Computed values

tetragonal USbTe (space group No. 129); r²SCAN+rVV10; C11: 114 GPa; C12: 61.9 GPa; C13: 34.2 GPa; C33: 111 GPa; C44: 39.4 GPa; C66: 67.1 GPa
monoclinic Ti3CO (space group No. 15); r2SCAN; C46: 10.1 GPa